DFT results

compound, symmetry, system, functional, result
RhPt3, I4/mmm, -, OFR2, calculated VBM–CBM gap 0.00 eV
Au1 Ni2 Sn1, Fm-3m, -, GAM, electronic density of states near the Fermi level (within about 0.2 eV) 0.569 states/eV per atom; ⟨vF⟩ 6.208 10⁵ m/s; G_VRH 49.96 GPa; polycrystalline Young's modulus (Hill) 132.9 GPa; elastic stiffness c11 151.5 GPa; elastic stiffness c12 119.9 GPa
Ga1 Ir1 O4, P2_1/c, -, r²SCAN, plasma frequency ωp 0.76 eV; √⟨v_F²⟩ 1.79 ×10⁵ m/s; figure of merit ρ0λ 172 ×10⁻¹⁶ Ω m²; lowest plasma frequency ωp 0.38 eV; maximum plasma energy ħω_p 1.02 eV; resistivity scaling figure of merit ρλ for the best axis 111 ×10⁻¹⁶ Ω m²
Ca1 Ir1 O4, P2_1, -, r²SCAN, elastic tensor component C46 -17.4 GPa
Ga2 Mn1 Rh1, P4/mmm, -, r²SCAN, formation energy from the elements -0.43 eV per atom
Br8 Li2 Pb1 Pu1, P-1, -, r2SCAN+rVV10, calculated VBM–CBM gap 0.69 eV
rock-salt MgSe, Fm-3m, Al on Mg's site, r2SCAN with HSE06 band edges, 0–0 transition energy for hole capture starting from charge state 0 2.47 eV; reorganisation energy λ for hole capture by a centre of charge 0 0.55 eV; mean phonon energy ħω for hole capture at q = 0 24 meV; lower limit of the Huang-Rhys parameter for hole capture at q = 0 22.6; classical NMP hole-capture barrier (initial charge state 0) 1.68 eV; photoluminescence peak energy for radiative recombination of a valence-band hole with the defect in charge state 0 1.92 eV
La2CoSnO6, C2/m, -, r2SCAN+U, mean-field critical temperature 19 K; ΘCW -30 K